Calculated properties

In3GaSe3S (space group R3m, rhombohedral) / r2SCAN+D3(BJ) / volume of the unit cell (hexagonal axes): 659.7 Å³ / number of formula units Z: 3 / volume per atom: 27.49 Å³
SrZrNi2 (space group P4/mmm) / PBEsol / volume of the unit cell: 76.56 Å³ / number of formula units Z: 1
W2V2S7Te (space group P3m1, trigonal) / PBE+D3(BJ) / volume of the unit cell (12 atoms): 212.1 Å³ / volume per atom: 17.68 Å³
NiTe (space group P-3m1) / r2SCAN+rVV10 / volume of the unit cell: 87.80 Å³ / number of atoms in the cell: 4 / volume per atom: 21.95 Å³
CoAg (space group P-3m1, trigonal) / EAM (force field) / volume of the unit cell (Z = 2): 57.06 Å³
hexagonal TaB2 / PET-OMat-S (machine-learned potential) / volume of the unit cell: 27.66 Å³ / number of formula units Z: 1
HfTa2Nb4 (space group I4/mmm, tetragonal) / r²SCAN / volume of the unit cell: 260.8 Å³ / number of atoms in the cell: 14
ScZrP2 (space group R-3m, rhombohedral) / PBEsol / volume of the unit cell (hexagonal axes, Z = 3): 215.6 Å³
YAgS2 (space group P-42_1m, tetragonal) / SevenNet-0 (machine-learned potential) / volume of the unit cell (8 atoms): 178.6 Å³
CdSr2PtO5 (space group Immm, orthorhombic) / vdW-DF2 / volume of the unit cell: 289.1 Å³ / number of formula units Z: 2 / volume per atom: 16.06 Å³
Os2Ge3 (space group Pbcn, orthorhombic) / r2SCAN+rVV10 / volume of the unit cell: 611.2 Å³ / number of formula units Z: 8 / volume per atom: 15.28 Å³
Pd4Au4Zn (space group I4/mmm, tetragonal) / r²SCAN / volume of the unit cell (Z = 2): 285.8 Å³
ZrSn3Se8 (space group P-3m1, trigonal) / r2SCAN+D3(BJ) / volume of the unit cell (Z = 1): 314.5 Å³
Fe2S3 (space group R-3c, rhombohedral) / PBEsol / volume of the unit cell (hexagonal axes, Z = 6): 394.5 Å³
La2TlAlO6 (space group P4/mmm, tetragonal) / PBE / volume of the unit cell: 135.9 Å³ / number of atoms in the cell: 10
Pt5CuGa2 (space group I4/mmm, tetragonal) / r²SCAN / volume of the unit cell: 232.3 Å³ / number of formula units Z: 2 / volume per atom: 14.52 Å³
MoPdSi (space group F-43m, cubic) / PET-OMat-S (machine-learned potential) / volume of the unit cell: 206.5 Å³ / number of formula units Z: 4
Mg3CuAl3Si2 (space group P-62m, hexagonal) / PET-OMat-S (machine-learned potential) / volume of the unit cell: 153.7 Å³ / number of atoms in the cell: 9
Ti5C2N3 (space group I4/mmm) / PBE / volume of the unit cell (Z = 2): 196.1 Å³
hcp Mg / r2SCAN+D3(BJ) / volume of the unit cell (2 atoms): 43.66 Å³
Al2Ga2P3As (space group Amm2, orthorhombic) / PET-MAD-S 1.6+D3(BJ) (machine-learned potential) / volume of the unit cell: 330.9 Å³ / number of formula units Z: 2 / volume per atom: 20.68 Å³
CaH4S2Br2 (space group C2/m) / vdW-DF-cx / volume of the unit cell: 364.6 Å³ / number of atoms in the cell: 18
C4H9NO4Se (space group Pc, monoclinic) / r2SCAN+D4 / volume of the unit cell (Z = 2): 369.8 Å³
Cs2SiICl3 (space group Pnma, orthorhombic) / r2SCAN+rVV10 / volume of the unit cell: 1044 Å³ / number of formula units Z: 4